r2SCAN predicts that Nb2Li16ON8 (R-3) has an rms displacement of Li along c at 298 K of 0.107 Å, an rms displacement of Li perpendicular to c at 298 K of 0.107 Å, an rms displacement of Nb along c at 298 K of 0.059 Å, an rms displacement of Nb perpendicular to c at 298 K of 0.057 Å, an rms displacement of O along c at 298 K of 0.075 Å and an rms displacement of O perpendicular to c at 298 K of 0.078 Å.

r2SCAN+rVV10 predicts that amorphous Si0.89B0.06Al0.05O0.87N0.71 (remark: a learned potential made the glass) has a high-frequency relative permittivity (ε_∞) of 3.03 and a static permittivity ε_s of 6.02.

r2SCAN+rVV10 predicts that BiSbCl6 (P1) has a Bi-site V_zz of -20.9 ×10²¹ V/m², a (V_xx − V_yy)/V_zz at the Bi site of 0.34, a magnitude of C_Q(Bi) of 214 MHz, a position of the highest-frequency peak in the bismuth NQR spectrum of 35.2 MHz, a Sb-site V_zz of -23.0 ×10²¹ V/m² and a (V_xx − V_yy)/V_zz at the Sb site of 0.35.

r2SCAN predicts that La4Pd12Sn (Im-3m) has an interband ε_2 at 3 eV of 18 and an interband ε_2 at 5 eV of 9.0.